Formula & Symmetry & Functional & Result & experimental value \\
\hline
Al2Ca3Si3O12 & Ia-3d & r²SCAN & mass density 3.60 g/cm3; E_hull (compound itself excluded from the hull) -28 meV/atom; crystal binding energy relative to isolated atoms 6.39 eV per atom & density = 3.594 g/cm³ (garnet, given as specific gravity) \\
half-Heusler NiScSb & F-43m & PET-OMAD-S (machine-learned potential) & G_VRH 62.88 GPa; isotropic Young's modulus in the Voigt–Reuss–Hill (VRH) scheme 158.0 GPa; C11 197.1 GPa; C12 63.74 GPa; C44 60.49 GPa; VRH Poisson's ratio 0.257 & - \\